Calculated properties

CaLaCuO4 (I4mm)
functional: r2SCAN meta-GGA
E_f: -2.50 eV atom⁻¹

LiAs5O12 (P-31m)
functional: HSE06 hybrid DFT
E_f: -1.22 eV atom⁻¹

Ba2MoO5 (P4mm)
functional: optB86b-vdW
E_f: -2.70 eV atom⁻¹

BaCo2O4 (Cmc21)
functional: HSE06 hybrid DFT
E_f: -1.79 eV atom⁻¹